DFT results

r2SCAN + SOC run on La5AgS8 (space group I-4) finished: magnitude of the valence-band spin splitting = 0.00 meV, spin splitting ΔCB = 0.00 meV
r2SCAN + SOC run on swedenborgite NaBe4SbO7 finished: magnitude of the valence-band spin splitting = 0.00 meV, spin splitting ΔCB = 0.00 meV
r2SCAN + SOC run on C19H15BBrNO2 (space group P-1) finished: magnitude of the valence-band spin splitting = 0.00 meV, k-linear spin-splitting coefficient of the valence band = 0.00 eV Å, spin splitting ΔCB = 0.00 meV, SOC-induced spin-splitting parameter α (conduction band) = 0.00 eV Å
r2SCAN + SOC run on C7H4Cu2N6 (space group P212121) finished: magnitude of the valence-band spin splitting = 0.00 meV, spin splitting ΔCB = 0.00 meV
r2SCAN + SOC run on CsCaRhF6 (space group Imma) finished: magnitude of the valence-band spin splitting = 0.00 meV, k-linear spin-splitting coefficient of the valence band = 0.00 eV Å, spin splitting ΔCB = 0.00 meV, SOC-induced spin-splitting parameter α (conduction band) = 0.00 eV Å
r2SCAN + SOC run on Na3AlP2 (space group Ibam) finished: magnitude of the valence-band spin splitting = 0.00 meV, k-linear spin-splitting coefficient of the valence band = 0.00 eV Å, spin splitting ΔCB = 0.00 meV, SOC-induced spin-splitting parameter α (conduction band) = 0.00 eV Å
r2SCAN + SOC run on Ca3TeO6 (space group R-3) finished: magnitude of the valence-band spin splitting = 0.00 meV, k-linear spin-splitting coefficient of the valence band = 0.00 eV Å, spin splitting ΔCB = 0.00 meV, SOC-induced spin-splitting parameter α (conduction band) = 0.00 eV Å
r2SCAN + SOC run on C20H13BrO5 (space group P-1) finished: magnitude of the valence-band spin splitting = 0.00 meV, k-linear spin-splitting coefficient of the valence band = 0.00 eV Å, spin splitting ΔCB = 0.00 meV, SOC-induced spin-splitting parameter α (conduction band) = 0.00 eV Å
r2SCAN + SOC run on CdZnSeS (space group R3m) finished: magnitude of the valence-band spin splitting = 0.00 meV, spin splitting ΔCB = 0.00 meV
r2SCAN + SOC run on C6H6As2Cl4N2 (space group P-1) finished: magnitude of the valence-band spin splitting = 0.00 meV, k-linear spin-splitting coefficient of the valence band = 0.00 eV Å, spin splitting ΔCB = 0.00 meV, SOC-induced spin-splitting parameter α (conduction band) = 0.00 eV Å
r2SCAN + SOC run on C13H9FN4O4 (space group P-1) finished: magnitude of the valence-band spin splitting = 0.00 meV, k-linear spin-splitting coefficient of the valence band = 0.00 eV Å, spin splitting ΔCB = 0.00 meV, SOC-induced spin-splitting parameter α (conduction band) = 0.00 eV Å
r2SCAN + SOC run on Ba5(AsO4)3Cl (space group P63/m) finished: magnitude of the valence-band spin splitting = 0.00 meV, k-linear spin-splitting coefficient of the valence band = 0.00 eV Å, spin splitting ΔCB = 0.00 meV, SOC-induced spin-splitting parameter α (conduction band) = 0.00 eV Å
r2SCAN + SOC run on C6H12N2O8S2 (space group P-1) finished: magnitude of the valence-band spin splitting = 0.00 meV, k-linear spin-splitting coefficient of the valence band = 0.00 eV Å, spin splitting ΔCB = 0.00 meV, SOC-induced spin-splitting parameter α (conduction band) = 0.00 eV Å
r2SCAN + SOC run on RbZnInBr4 (space group P21/m) finished: magnitude of the valence-band spin splitting = 0.00 meV, k-linear spin-splitting coefficient of the valence band = 0.00 eV Å, spin splitting ΔCB = 0.00 meV, SOC-induced spin-splitting parameter α (conduction band) = 0.00 eV Å
r2SCAN + SOC run on V(SO4)F3 (space group Pbcn) finished: magnitude of the valence-band spin splitting = 0.00 meV, k-linear spin-splitting coefficient of the valence band = 0.00 eV Å, spin splitting ΔCB = 0.00 meV, SOC-induced spin-splitting parameter α (conduction band) = 0.00 eV Å
r2SCAN + SOC run on AsBr5Cl6 (space group P-1) finished: magnitude of the valence-band spin splitting = 0.00 meV, k-linear spin-splitting coefficient of the valence band = 0.00 eV Å, spin splitting ΔCB = 0.00 meV, SOC-induced spin-splitting parameter α (conduction band) = 0.00 eV Å
r2SCAN + SOC run on Tl2SeI2Br4 (space group I4/m) finished: magnitude of the valence-band spin splitting = 0.00 meV, k-linear spin-splitting coefficient of the valence band = 0.00 eV Å, spin splitting ΔCB = 0.00 meV, SOC-induced spin-splitting parameter α (conduction band) = 0.00 eV Å
r2SCAN + SOC run on C12H11ClFeO (space group P21) finished: magnitude of the valence-band spin splitting = 8 meV, k-linear spin-splitting coefficient of the valence band = 0.06 eV Å, spin splitting ΔCB = 0.00 meV
r2SCAN + SOC run on Ba6Zn7F26 (space group C2/m) finished: magnitude of the valence-band spin splitting = 0.00 meV, k-linear spin-splitting coefficient of the valence band = 0.00 eV Å, spin splitting ΔCB = 0.00 meV, SOC-induced spin-splitting parameter α (conduction band) = 0.00 eV Å
r2SCAN + SOC run on Li2MgW2O8 (space group P-1) finished: magnitude of the valence-band spin splitting = 0.00 meV, k-linear spin-splitting coefficient of the valence band = 0.00 eV Å, spin splitting ΔCB = 0.00 meV, SOC-induced spin-splitting parameter α (conduction band) = 0.00 eV Å
r2SCAN + SOC run on cesium metaborate (space group R-3c) finished: magnitude of the valence-band spin splitting = 0.00 meV, k-linear spin-splitting coefficient of the valence band = 0.00 eV Å, spin splitting ΔCB = 0.00 meV, SOC-induced spin-splitting parameter α (conduction band) = 0.00 eV Å
r2SCAN + SOC run on Cs2SnAsH (space group P21/m) finished: magnitude of the valence-band spin splitting = 0.00 meV, k-linear spin-splitting coefficient of the valence band = 0.00 eV Å, spin splitting ΔCB = 0.00 meV, SOC-induced spin-splitting parameter α (conduction band) = 0.00 eV Å
r2SCAN + SOC run on KPd2O3 (space group R-3m) finished: magnitude of the valence-band spin splitting = 0.00 meV, k-linear spin-splitting coefficient of the valence band = 0.00 eV Å, spin splitting ΔCB = 0.00 meV, SOC-induced spin-splitting parameter α (conduction band) = 0.00 eV Å
r2SCAN + SOC run on C9H13NO5 (space group P-1) finished: magnitude of the valence-band spin splitting = 0.00 meV, k-linear spin-splitting coefficient of the valence band = 0.00 eV Å, spin splitting ΔCB = 0.00 meV, SOC-induced spin-splitting parameter α (conduction band) = 0.00 eV Å